First-principles data

crystal, symmetry, system, method, remark, result
LaPdP, P63/mmc, electrons, HSE06 + SOC, -, "S (900 K, doping 1e+18 cm⁻³) -6 uV/K; S (900 K, doping 1e+20 cm⁻³) -10 uV/K; S (900 K, doping 1e+21 cm⁻³) -37 uV/K"
AsTeSe3, "P2_1/m, #11", hole carriers, HSE06 + SOC, -, "S (900 K, doping 1e+18 cm⁻³) 5 uV/K; S (900 K, doping 1e+19 cm⁻³) 5 uV/K; S (900 K, doping 1e+20 cm⁻³) 4 uV/K; S (900 K, doping 1e+21 cm⁻³) -1 uV/K"
Cd3O2Cl2, "P2_1/c, #14", hole carriers, r²SCAN + SOC, -, "S (900 K, doping 1e+18 cm⁻³) 787 uV/K; S (900 K, doping 1e+19 cm⁻³) 588 uV/K; S (900 K, doping 1e+20 cm⁻³) 391 uV/K; S (900 K, doping 1e+21 cm⁻³) 202 uV/K"
KMgPO4·H2O, Pmn21, electrons, HSE06 + SOC, -, "S (900 K, doping 1e+18 cm⁻³) -541 uV/K; S (900 K, doping 1e+19 cm⁻³) -344 uV/K; S (900 K, doping 1e+20 cm⁻³) -161 uV/K"
CdAs2, "I4_122, #98", electron carriers, r²SCAN + SOC, "The undoped crystal's own electrons and holes change the coefficient by 10 μV/K or more up to 10¹⁸ per cm³ at 900 K, and the second set's often at heavier doping and lower temperature too. Those values hang on the gap, and on giving electrons and holes the same relaxation time. r2SCAN usually makes a gap too narrow. HSE06 gives these bands a gap of 0.93 eV", "S (900 K, doping 1e+18 cm⁻³) -337 uV/K; S (900 K, doping 1e+19 cm⁻³) -320 uV/K; S (900 K, doping 1e+20 cm⁻³) -150 uV/K"
BiTa3O9, "P2_1/m, #11", hole carriers, r²SCAN + SOC, -, "S (900 K, doping 1e+18 cm⁻³) 766 uV/K; S (900 K, doping 1e+19 cm⁻³) 567 uV/K; S (900 K, doping 1e+20 cm⁻³) 369 uV/K; S (900 K, doping 1e+21 cm⁻³) 172 uV/K"
NO3Br, P212121, holes, HSE06 + SOC, -, "S (900 K, doping 1e+18 cm⁻³) 747 uV/K; S (900 K, doping 1e+19 cm⁻³) 549 uV/K; S (900 K, doping 1e+20 cm⁻³) 353 uV/K; S (900 K, doping 1e+21 cm⁻³) 172 uV/K"
KYSiS4, P21, electrons, HSE06 + SOC, -, "S (900 K, doping 1e+18 cm⁻³) -678 uV/K; S (900 K, doping 1e+19 cm⁻³) -480 uV/K; S (900 K, doping 1e+20 cm⁻³) -282 uV/K; S (900 K, doping 1e+21 cm⁻³) -98 uV/K"